Computed values

According to r2SCAN+rVV10, tetragonal YSi<sub>2</sub>(103) on a GaSe(0001) [P6<sub>3</sub>/mmc] substrate has a shortest interfacial contact distance of 3.03 Å and an interface dipole Δ of 0.258 eV.

According to r2SCAN, Mg<sub>5</sub>Pd<sub>4</sub>Zn<sub>4</sub> in #87 has a Bader partial charge averaged over Mg sites of 1.54 e, a Bader partial charge averaged over Pd sites of -1.94 e and a Bader partial charge averaged over Zn sites of 0.02 e.

According to DD-r2SCANH with spin-orbit coupling, Cu<sub>2</sub>Mg<sub>11</sub>S<sub>12</sub> in #164 has a computed bandgap energy of 3.8 eV.

According to r2SCAN, TbSb in Fm-3m (remark: 4f moments left out) has a net magnetic moment μ of 0.0 μ_B/atom.

At the r2SCAN+rVV10 level, RuSi(100) on an AgGaTe<sub>2</sub>(101) substrate shows an ideal work of separation of 1.24 J m⁻², a shortest interfacial contact distance of 2.41 Å and an interface dipole Δ of 0.107 eV.

According to r2SCAN, Sc5W2C7 in Cmmm has a n(Sc 3d) per atom summed over filled states of 1.8, a Sc 3d-band center vs. E<sub>F</sub> (occupied states) of -2.63 eV, a n(W 5d) per atom summed over filled states of 4.7, a W 5d-band center vs. E<sub>F</sub> (occupied states) of -3.35 eV, a n(C 2p) per atom summed over filled states of 3.3 and a C 2p-band center vs. E<sub>F</sub> (occupied states) of -3.97 eV.

At the r2SCAN level, the (100) surface of Sr3SiO5 in I4/mcm (ending in Sr over 2 O) shows a direction-averaged surface stress (tensile positive) of 0.4 N/m.

According to r2SCAN, LaNiGe in I41md (remark: metallic, and in good metals electrons carry most of the heat) has a Wiedemann–Franz electronic thermal conductivity at 300 K of 6.9 W/(m K), a K/μ of 2.78, a longitudinal wave velocity of 4.42 km s⁻¹, a sound velocity v<sub>T</sub> (shear mode) of 2.18 km s⁻¹, a mean sound velocity v<sub>m</sub> of 2.45 km s⁻¹, a T<sub>D</sub> of 264 K and an amorphous limit of the lattice thermal conductivity of 0.64 W/(m K).

At the PBEsol level, UCuSn in #194 shows a formation energy from the elements of 0.0 eV atom⁻¹.

According to r2SCAN, Co substituting for Cu in T′-La2CuO4 in I4/mmm (1 in 5) has a length of lattice vector a of 3.998 Å, a cell length c of 12.60 Å, a mean dopant–neighbour distance over the 4 closest atoms of 1.917 Å and a change in average atomic volume of 0.201 %.

At the r2SCAN with HSE06 band edges level, largely disordered SrW deposited on amorphous HfO<sub>2</sub>, with 4.5 interfacial O atoms per nm² (remark: a learned potential made the glass; doubtful) shows a hole Schottky barrier of 4.576 eV.

At the r2SCAN+rVV10 level, Y<sub>8</sub>GaGe<sub>3</sub>Te<sub>4</sub> in #166 shows a Ga magnetic moment of 0.08 Bohr magnetons.